DFT results

Calculations on Co<sub>2</sub>Pt (Cmcm) (spins up-up-down-down) with HSE06 (remark: doubtful) yield a ΔE with respect to the parallel-spin start of 142.2 meV per Co atom.